Computed values

- LuNi (Pnma): B3LYP unit cell volume 154.2 Å³, number of formula units Z 4, volume per atom 19.27 Å³
- KSr3Ti2Ta2O12 (R-3m): r²SCAN unit cell volume (hexagonal axes, 60 atoms) 748.8 Å³
- BaV10O15 (Cmce): r²SCAN+U unit cell volume (Z = 4) 1124 Å³, volume per atom 10.81 Å³
- pyrite-type NiAs2 (Pa-3): PBEsol unit cell volume 186.3 Å³, number of atoms in the cell 12
- Ga4AlP3As2 (Cm): PET-OMAD-S (machine-learned potential) unit cell volume (20 atoms) 423.2 Å³, volume per atom 21.16 Å³
- ZnLuGaSeTe3 (P1): GAM unit cell volume 247.8 Å³, number of formula units Z 1
- SrMg6Al2 (P4/mmm): PBEsol unit cell volume 216.0 Å³, number of formula units Z 1
- anatase (titanium dioxide): GFN1-xTB (tight binding) unit cell volume (12 atoms) 122.1 Å³
- Ti3N2O3 (Cmcm): r²SCAN unit cell volume (Z = 4) 365.5 Å³, volume per atom 11.42 Å³
- D03 Fe3Ga: r²SCAN unit cell volume (Z = 4) 194.6 Å³
- Fe2InO4 (C2/m): r²SCAN unit cell volume 330.1 Å³, number of atoms in the cell 28, volume per atom 11.79 Å³
- Rh2Ir3Pt3 (C222): r²SCAN+SOC unit cell volume 231.5 Å³, number of formula units Z 2